Calculated properties

crystal, space group, system, functional, remark, result
N2O3Zr8, "C2/m, no. 12", -, r²SCAN, -, shear modulus 104 GPa; Young's modulus 262 GPa; Poisson ratio 0.26; density 6.93 g/cm³; hydrostatic bulk modulus 183 GPa; universal anisotropy index 0.09
Cu2NiZr, "Cm, no. 8", -, r²SCAN, -, volume 13.8 Å³/atom
BaGeMgS4, "P2_1/m, no. 11", -, r2SCAN+rVV10, -, field gradient Vzz (Ba) -4.07 ×10²¹ V/m²; field gradient's asymmetry (Ba) 0.38; quadrupole coupling size (Ba) 23.2 MHz; highest NQR line (Ba) 11.9 MHz; field gradient Vzz (Mg) -1.08 ×10²¹ V/m²; field gradient's asymmetry (Mg) 0.78
CdF6Ga, "R-3, no. 148", -, HSE, -, density of states within about 0.2 eV of the Fermi level 0.937 states/eV per atom
Bi2CdU, "P4/mmm, no. 123", -, r2SCAN+rVV10, -, mean Bader charge (U) 1.34 e; mean Bader charge (Cd) -0.02 e; mean Bader charge (Bi) -0.66 e
CuO3Si, "Pmma, no. 51", "substitutional Ti on the Si site, 25% Ti-doped", r2SCAN+rVV10, not the ground state, net spin moment of the cell 4 μB; largest spin moment on one atom 0.687 μB
AgBaLaS3, "Pnma, no. 62", temperature: 600 K, r2SCAN+rVV10, -, frequency below which heat is carried in 100 nm grains (50%) 49 cm-1; frequency below which heat is carried in 100 nm grains (90%) 119 cm-1
Cl6GdLiRb2, "Fm-3m, no. 225", -, r2SCAN+rVV10, -, energy above hull 16 meV/atom; cohesive energy 4.00 eV/atom; density 3.33 g/cm³
chalcopyrite As2CdSn, -, "substitutional vanadium on the Sn site, in the growth regime where the defect forms most readily", r2SCAN+rVV10 with HSE06 band edges, -, formation energy with Fermi level in mid gap 1.35 eV
Al3CoGe2Y3, "P-62m, no. 189", -, r²SCAN, -, resistivity times mean free path along worst axis 36.5 ×10⁻¹⁶ Ω m²
Ir(111) on Ta2C(01−11) (anti-CdI2 structure), -, -, r2SCAN+rVV10, -, spacing 2.15 Å
monolayer ZrSe2 on NbC(100), -, -, r2SCAN+rVV10, -, unrelaxed work of separation 0.915 J/m²; spacing 2.849 Å; work function of the contact 3.764 eV; change of vacuum level on adding the sheet 1.258 eV
SrLaGa4, P6/mmm, -, r²SCAN, -, mean Bader charge (Sr) 1.39 e; mean Bader charge (La) 1.48 e; mean Bader charge (Ga) -0.72 e
Ag2CdSiS4, Pmn21, -, r²SCAN, -, shear modulus 16.2 GPa; Young's modulus 44.7 GPa; Poisson ratio 0.38; density 4.52 g/cm³; hydrostatic bulk modulus 60.3 GPa; universal anisotropy index 0.33
AsBiOSr4, "I4mm, no. 107", -, GW (G₀W₀@r2SCAN), -, theoretical least direct gap 2.22 eV; quasiparticle weight at valence top 0.77; quasiparticle weight at conduction bottom 0.79; theoretical band gap with spin-orbit coupling 1.76 eV; theoretical least direct gap with spin-orbit coupling 1.82 eV
YCu2In, Fm-3m, on the lattice of HfCu2In, BLYP, -, density of states within about 0.2 eV of the Fermi level 0.335 states/eV per atom; mean Fermi velocity 6.849 10⁵ m/s
CaSn4Se5, Immm, -, r2SCAN + SOC, "The undoped crystal's own electrons and holes change the coefficient by 10 μV/K or more up to 10¹⁸ per cm³ at 300 K, up to 10¹⁹ at 600 K and up to 10¹⁹ at 900 K, and the second set's often at heavier doping and lower temperature too. Those values hang on the gap, and on giving electrons and holes the same relaxation time. r2SCAN usually makes a gap too narrow. HSE06 gives these bands a gap of 0.23 eV", "undoped conductivity over relaxation time (c, 300 K) 0.060 ×10¹⁸ per Ω m s; undoped conductivity over relaxation time (c, 600 K) 0.48 ×10¹⁸ per Ω m s; undoped conductivity over relaxation time (c, 900 K) 1.2 ×10¹⁸ per Ω m s"
Ag3Ni2O4, "P6_3/mmc, no. 194", -, r²SCAN, -, colour CIELAB (L*) 64; colour CIELAB (a*) 5; colour CIELAB (b*) -4; colour CIELAB (C*) 6
MoO5P, "Cc, no. 9", temperature: 300 K, r2SCAN+U, -, lattice thermal conductivity within one 100 nm grain (a) 4.9 W/(m K); lattice thermal conductivity within one 100 nm grain (b) 2.4 W/(m K); lattice thermal conductivity within one 100 nm grain (c) 4.3 W/(m K)
Li2NaS4Ta, "P-42m, no. 111", -, GGA-PBEsol, -, lowest optical phonon at the zone centre (negative if imaginary) 60.59 cm⁻¹; mean electronic relative permittivity 2.761; long-wavelength refractive index (mean over directions) 1.662; birefringence (extraordinary less ordinary index) -0.102
Sr4As2O, I4/mmm, S on As's site, r2SCAN+rVV10 with HSE06 band edges, -, transition level below conduction band (+1/0) 0.01 eV
S3SnSr, "Pnma, no. 62", self-trapped hole (STH), r²SCAN, -, trapping energy 0.13 eV; level above valence band 0.40 eV; distortion energy 0.27 eV
D019 Fe3Ga, "P6_3/mmc, no. 194", "+3% biaxial strain in (0001), no Poisson relaxation", GGA-PBEsol, -, theoretical band gap 0.00 eV
Bi2Cl8CsCu, "P-1, no. 2", -, r2SCAN+rVV10, -, energy above hull 86 meV/atom; cohesive energy 2.98 eV/atom; density 4.06 g/cm³; formation energy with spin-orbit coupling -1.205 eV/atom